CuSeO3 in P-1 / r²SCAN+D4 (remark: not the ground state) / conventional cell volume: 138.1 Å³ / number of formula units Z: 2
NbPt₂Se₂STe₃ in Cm / r²SCAN+rVV10 / conventional cell volume: 444.8 Å³ / number of formula units Z: 2
ScFe₂GeC in Cmcm / SevenNet-l3i5 (machine-learned potential) / conventional cell volume: 257.6 Å³ / number of atoms in the cell: 20 / volume per atom: 12.88 Å³
C₁₆H₈N₄O₄ in P1̄ / r²SCAN+rVV10 / conventional cell volume: 609.3 Å³ / number of atoms in the cell: 64
LaPt₃P in P4/nmm / DFT-r2SCAN / conventional cell volume (Z = 2): 184.7 Å³
In₄Sb₃Bi in P4̄3m / revTPSS / conventional cell volume: 287.1 Å³ / number of formula units Z: 1
MgZrRhZn in F4̄3m / DFT-r2SCAN / conventional cell volume: 269.4 Å³ / number of atoms in the cell: 16
BeAg₂GeS₄ in I4̄ / DFT-r2SCAN / conventional cell volume: 316.1 Å³ / number of atoms in the cell: 16
TbH₂Br in R3̄m / r²SCAN+rVV10 / conventional cell volume (hexagonal axes): 376.3 Å³ / number of formula units Z: 6
TiIrRhGa in I4̄m2 / DFT-HSE06 / conventional cell volume (Z = 2): 112.5 Å³
La4AgPdSn8 in Cm / DFT-PBEsol / conventional cell volume (Z = 2): 745.3 Å³
CuNiO₂ in Pmmm / PET-OMat-S (machine-learned potential) / conventional cell volume: 129.8 Å³ / number of atoms in the cell: 12